* rhombohedral K2Ba4Zn5Sn29 (R3): r²SCAN+rVV10 volume of the unit cell (hexagonal axes, 120 atoms) 3871 Å³, volume per atom 32.26 Å³
* Ge2Te3 (P-31m): r²SCAN+rVV10 cell volume V (Z = 2) 295.3 Å³
* tetragonal Cr6C (P4/mmm): DFT (r2SCAN) unit cell volume (77 atoms) 908.6 Å³
* cubic VZn3 (Pm-3m): AM05 volume of the conventional unit cell 52.46 Å³, number of atoms in the cell 4
* monoclinic nickel phosphorus trisulfide (C2/m): r²SCAN+rVV10 unit-cell volume 370.2 Å³, number of atoms in the cell 20, volume per atom 18.51 Å³
* cubic Ni2In (Fd-3m): DFT-PBEsol cell volume 322.4 Å³, number of atoms in the cell 24
* monoclinic vanadium tetraphosphide (C2/c): DFT-PBEsol conventional cell volume (Z = 4) 308.1 Å³, volume per atom 15.41 Å³
* monoclinic Sr2SiF8 (C2/m): DFT-PBEsol unit-cell volume 309.2 Å³, number of formula units Z 2